## rhombohedral LaOF, O_F center
r2SCAN with HSE06 band edges results
remark: further charges may be stable
unpaired electrons (charge 0): 1
unpaired electrons (charge -1): 0.00

## MgPdPt2O6 (space group No. 65), Pd_Mg center
r2SCAN with HSE06 band edges results
unpaired electrons (charge +1): 1
unpaired electrons (charge -1): 1

## Zn2SnO4 (space group No. 65), Eu_Zn center
r2SCAN with HSE06 band edges results
remark: further charges may be stable
unpaired electrons (charge +1): 6

## NaSi (space group No. 15), Sb_Si center, site 8f at 0.06 0.2 0.69
r2SCAN with HSE06 band edges results
unpaired electrons (charge +1): 0.00
unpaired electrons (charge 0): 1
unpaired electrons (charge -1): 0.00

## Sr2ScGaS5 (space group No. 36), V_Ga center
r2SCAN with HSE06 band edges results
unpaired electrons (charge +3): 0.00
unpaired electrons (charge +2): 1
unpaired electrons (charge +1): 0.00
unpaired electrons (charge -1): 0.00
unpaired electrons (charge -2): 1
unpaired electrons (charge -3): 0.00

## Te2O5 (space group No. 4), V_Te center, site 2a at 0.14 0 0.38
r2SCAN with HSE06 band edges results
remark: further charges may be stable
unpaired electrons (charge +2): 2
unpaired electrons (charge +1): 1
unpaired electrons (charge 0): 0.00
unpaired electrons (charge -2): 0.00

## SrMg2N2 (space group P-3m1), Fe on Mg's site
r2SCAN with HSE06 band edges results
unpaired electrons (charge +4): 2
unpaired electrons (charge +3): 3
unpaired electrons (charge +2): 4
unpaired electrons (charge +1): 5
unpaired electrons (charge 0): 4

## Sc2TeSe2 (space group No. 71), Mn_Sc center
r2SCAN+rVV10 with HSE06 band edges results
unpaired electrons (charge 0): 4
unpaired electrons (charge -1): 5